Computed values

compound & symmetry & method & result \\
\hline
C12H5N18 & P-1 & r2SCAN+rVV10 & conventional cell volume 654.5 Å³; number of formula units Z 2 \\
iron platinum & P-6m2 & MACE-MPA-0 (machine-learned potential) & conventional cell volume (2 atoms) 28.37 Å³; volume per atom 14.19 Å³ \\
CoGeIrSi3 & Cm & r2SCAN & conventional cell volume 172.6 Å³; number of atoms in the cell 12; volume per atom 14.38 Å³ \\
Cs2TaNbO6 & Fm-3m & WC & conventional cell volume 549.7 Å³; number of formula units Z 4 \\